When CaBi2S4 in R-3m is calculated with rev-vdW-DF2 (remark: without LO-TO splitting), the highest phonon wavenumber at q = 0 (without LO–TO splitting) is 272 cm⁻¹.
We ran r2SCAN with HSE06 band edges on V_O in Na2PdP2O7 in No. 15 (site 8f at 0.11 0.22 0.01, in the growth that favours it most) (remark: further charges may be stable) and found that its E_form at the VBM (q = 0) is 1.96 eV.
When V2MoO8 in No. 12 is calculated with r2SCAN + SOC (remark: The undoped crystal's own electrons and holes change the coefficient by 10 μV/K or more up to 10²⁰ per cm³ at 300 K, up to 10²¹ at 600 K and up to 10²¹ at 900 K, and the second set's often at heavier doping and lower temperature too. Those values, of which some even have their sign reversed, hang on the gap, and on giving electrons and holes the same relaxation time. r2SCAN usually makes a gap too narrow), the electrical conductivity per relaxation time σ/τ of the undoped material in its most conductive direction at room temperature is 1.5 ×10¹⁸ per Ω m s, the electrical conductivity per relaxation time σ/τ of the undoped material in its most conductive direction at 600 K is 8.0 ×10¹⁸ per Ω m s, the electrical conductivity per relaxation time σ/τ of the undoped material in its most conductive direction at 900 K is 16 ×10¹⁸ per Ω m s, the undoped σ/τ along the second-best conducting axis at room temperature is 1.2 ×10¹⁸ per Ω m s, the undoped σ/τ along the second-best conducting axis at 600 K is 6.4 ×10¹⁸ per Ω m s and the undoped σ/τ along the second-best conducting axis at 900 K is 13 ×10¹⁸ per Ω m s.
We ran r2SCAN+rVV10 on BaCu2SnTe4 in No. 40 and found that its formation energy from the elements is -0.63 eV per atom.
When C14H4Br10 in No. 2 is calculated with r2SCAN+rVV10, the formation energy from the elements is 0.14 eV per atom.
We ran r2SCAN+rVV10 with HSE06 band edges on Al_Mg in Rb2Mg5As4 in No. 63 (site 8g at 0.14 0.37 0.25, in the growth that favours it most) (remark: further charges may be stable) and found that its E_form at the VBM (q = +1) is -0.85 eV.
We ran r2SCAN+rVV10 on C12H28Cl2CuN4O2 in No. 2 and found that its per-atom electron population of the occupied C(2p) states is 2.8, its occupied C 2p band center relative to the valence band maximum is -5.95 eV, its per-atom electron population of the occupied O(2p) states is 4.2, its occupied O 2p band center relative to the valence band maximum is -4.38 eV, its per-atom electron population of the occupied Cl(3p) states is 5.7 and its occupied Cl 3p band center relative to the valence band maximum is -2.10 eV.
When CH4CsN3 in Pnma is calculated with r2SCAN+rVV10 and r2SCAN, the dimensionless Fröhlich hole–phonon coupling constant is 10.6 and the average LO phonon energy is 22 meV.